Calculated properties

HISS run on Ti5NbC3N3 in P3m1 finished: conventional cell volume (Z = 1) = 116.8 Å³
r²SCAN run on PtLu₂Si₂ in C2/m finished: conventional cell volume (20 atoms) = 374.2 Å³, volume per atom = 18.71 Å³
r²SCAN run on Bi₂Ag₂Ca in P4/nmm finished: conventional cell volume (10 atoms) = 275.6 Å³
HSE12 run on HfTi2B6 in P6/mmm finished: conventional cell volume = 80.08 Å³, number of atoms in the cell = 9, volume per atom = 8.898 Å³
PBEsol run on indium monophosphide finished: conventional cell volume (8 atoms) = 203.1 Å³
PBEsol+D3(BJ) run on Al5BNP3As2 in Pm finished: conventional cell volume = 208.2 Å³, number of atoms in the cell = 12, volume per atom = 17.35 Å³
SevenNet-l3i5 (machine-learned potential) run on Au2CoSn in P4mm finished: conventional cell volume (4 atoms) = 68.65 Å³, volume per atom = 17.16 Å³
PW91 run on fluorite-type niobium dihydride in Fm3̄m finished: conventional cell volume (Z = 4) = 94.90 Å³, volume per atom = 7.908 Å³
optB88-vdW run on RhPdLa₂ in Pm finished: conventional cell volume (4 atoms) = 100.9 Å³, volume per atom = 25.23 Å³
B3LYP run on Cs2CdGe3S8 in P212121 finished: conventional cell volume (Z = 4) = 1908 Å³
r²SCAN run on InPdF₅ in C222₁ finished: conventional cell volume = 1975 Å³, number of formula units Z = 20
HSE06 run on Ta2VC2Si in I4mm finished: conventional cell volume (12 atoms) = 153.8 Å³
PET-MAD-S 1.6 (machine-learned potential) run on BiTl₃S₄ in I4/mmm finished: conventional cell volume = 410.7 Å³, number of atoms in the cell = 16
r²SCAN run on NpCrIn₂O₈ in Cmmm finished: conventional cell volume (Z = 2) = 295.9 Å³
HSE06 run on CsCl-type IrLu finished: conventional cell volume = 37.36 Å³, number of formula units Z = 1
PBEsol run on Ni₃MnPd in Imm2 finished: conventional cell volume = 117.3 Å³, number of formula units Z = 2, volume per atom = 11.73 Å³